When C14H20O4 [P-1] is calculated with r²SCAN+rVV10 shifted to the HSE06 gap, the static index of refraction (electronic only) is 1.64, the electronic dielectric constant is 2.71, the refractive index at a wavelength of 589 nm is 1.66, the optical birefringence (λ → ∞) is 0.045, the refractive-index anisotropy at 589 nm is 0.048 and the ν_d is 68.